Task: estimate the r2SCAN+U result for Ag2ZnMnO4 (P2/c).
Answer: highest magnetic moment on any atom 2.71 Bohr magnetons, μ0M 0.00 T and energy change from FM to the most stable non-FM ordering -3 meV per magnetic atom

Q: What does DFT-r2SCAN give for Y2Cu2Zn (Immm) (remark: the magnetic order is undecided)?
A: The highest magnetic moment on any atom is 0.07 Bohr magnetons, the μ0M is 0.04 T, the magnitude of the spin polarisation of the Fermi-level density of states is 27 % and the energy change from FM to the most stable non-FM ordering is 2 meV per magnetic atom.

Q: What does DFT-r2SCAN give for BaNi2O2 (I41/amd)?
A: The highest magnetic moment on any atom is 0.88 Bohr magnetons, the μ0M is 0.29 T and the energy change from FM to the most stable non-FM ordering is 28 meV per magnetic atom.

Task: estimate the r2SCAN+rVV10 result for ZnFeAuSe3 (P4/nmm).
Answer: highest magnetic moment on any atom 2.94 Bohr magnetons, μ0M 0.00 T, magnitude of the spin polarisation of the Fermi-level density of states 0.00 % and energy change from FM to the most stable non-FM ordering -326 meV per magnetic atom